Simulation summary

Q: What does PET-OMAD-S (machine-learned potential) give for cubic scandium fluoride?
A: The cell volume V is 65.11 Å³ and the number of atoms in the cell is 4.

Q: What does PBE give for CuBe2BS4 (space group I-4)?
A: The cell volume V is 231.2 Å³ and the number of atoms in the cell is 16.

Task: estimate the PBE result for iridium monosilicide (IrSi) (space group P2$_{1}$3, No. 198).
Answer: cell volume V (Z = 4) 107.6 Å³

Task: estimate the PBEsol result for Fe$_{5}$Pt$_{3}$ (space group I$\bar{4}$m2, No. 119).
Answer: cell volume V 207.1 Å³, number of formula units Z 2 and volume per atom 12.94 Å³

Task: estimate the r2SCAN result for YInW$_{2}$N$_{6}$ (space group Pmc2$_{1}$, No. 26).
Answer: cell volume V (20 atoms) 246.2 Å³

Task: estimate the r2SCAN result for TaZn$_{2}$In (space group P4/mmm, No. 123).
Answer: cell volume V 66.12 Å³ and number of atoms in the cell 4

Q: What does PBEsol give for UNiGe (space group Pnma, No. 62)?
A: The cell volume V is 189.8 Å³ and the number of atoms in the cell is 12.

Task: estimate the MACE-MPA-0 (machine-learned potential) result for La$_{2}$CoSnO$_{6}$ (space group Fm$\bar{3}$m, No. 225).
Answer: cell volume V (40 atoms) 521.6 Å³ and volume per atom 13.04 Å³